[r²SCAN+D3(BJ)] Hf3S5Te in R3: cell volume V (hexagonal axes, Z = 3) = 657.5 Å³
[r²SCAN+rVV10] tetragonal BiSbOS₂ in No. 129: cell volume V = 207.8 Å³, number of atoms in the cell = 10
[SevenNet-0 (machine-learned potential)] monoclinic VMoGe₄ in No. 12: unit-cell volume = 182.5 Å³, number of atoms in the cell = 12
[PET-OMat-S (machine-learned potential)] B2 PdCu: unit-cell volume (2 atoms) = 27.24 Å³, volume per atom = 13.62 Å³
[r²SCAN] monoclinic SrGeN₂ in No. 15: unit cell volume = 261.6 Å³, number of formula units Z = 4
[r²SCAN] tetragonal AgInGeSe₄ in No. 82: unit cell volume (14 atoms) = 373.8 Å³
[MACE-MPA-0+D3(BJ) (machine-learned potential)] trigonal ZrSSe in No. 156: unit cell volume (Z = 1) = 70.07 Å³, volume per atom = 23.36 Å³
[HSE] monoclinic Ga₂Al₂N₃As in No. 8: conventional cell volume (Z = 2) = 215.5 Å³